First-principles data

Sc3GaO6 (No. 36), pressurized to 12 GPa by r2SCAN → static dielectric constant κ 13.9
Cu3NbSe3S (R3m) by r2SCAN → static dielectric constant κ 7.0
Sn2Se3S (No. 2) by r2SCAN and r2SCAN+rVV10 → static dielectric constant κ 14.5
BaSn(PO4)2 (No. 147) by r2SCAN → static dielectric constant κ 9.8